Simulation summary

Na2ZnSn2S6 (Fdd2) by optB88-vdW -> unit cell volume (88 atoms) 2255 Å³, volume per atom 25.63 Å³